Simulation summary

InB7N8 (space group Cmm2)
functional: PBE+D3(BJ)
unit cell volume: 314.6 Å³
number of formula units Z: 2
volume per atom: 9.832 Å³

Ge2Si (space group Imm2)
functional: GFN1-xTB (tight binding)
unit cell volume (12 atoms): 282.4 Å³

SrCaBr4 (space group P2/m)
functional: rVV10
unit-cell volume: 205.9 Å³
number of atoms in the cell: 6

Na2YBiO4 (space group P2/m)
functional: r2SCAN
unit-cell volume (Z = 1): 115.1 Å³

Pb3SnO4 (space group I4mm)
functional: rev-vdW-DF2
cell volume V (Z = 4): 635.1 Å³

MoZnAl2 (space group I4/mmm)
functional: SevenNet-l3i5 (machine-learned potential)
unit cell volume (8 atoms): 120.3 Å³
volume per atom: 15.03 Å³

Cs2CaMgBi2 (space group P-4m2)
functional: r2SCAN+rVV10
unit cell volume: 245.0 Å³
number of atoms in the cell: 6
volume per atom: 40.84 Å³

ThMn2Si2 (space group I4/mmm)
functional: r2SCAN
cell volume: 176.5 Å³
number of atoms in the cell: 10